Simulation summary

At the HSEsol level, GaAlN2 in P3m1, No. 156 shows a calculated band-gap energy of 4.16 eV.

As measured, In2Ge2O7 (C2/m) has a band gap of 4.43 eV. At the HSE level, thortveitite-type indium germanate in C2/m, No. 12 shows a calculated band-gap energy of 3.92 eV.

According to HSE06@PBE, layered LiRhO2 (-2% biaxial strain parallel to (0001)) has a calculated band-gap energy of 3.33 eV.

Experimentally, BaOs4Sb12 (Im-3) has a band gap of 0 eV (filled skutterudite, a metal, no gap). According to r²SCAN, BaOs4Sb12 in Im-3 has a calculated band-gap energy of 0.00 eV.

According to HSE, CuZn2GaS4 in I-42m, No. 121 has a calculated band-gap energy of 2.63 eV.

According to HSE, manganese titanate-I has a calculated band-gap energy of 3.70 eV.

In the lab, MgSnO3 (phase not stated) shows an optical gap of 3.38 eV (film, direct allowed, spray-deposited from 1:1 Mg:Sn solution, annealed at 500 C, Tauc plot). At the DD-r2SCANH with spin-orbit coupling level, ilmenite-type magnesium metastannate in R-3, No. 148 shows a calculated band-gap energy of 5.94 eV.

According to DD-r2SCANH, NaMgN in P-421m, No. 113 has a calculated band-gap energy of 2.45 eV.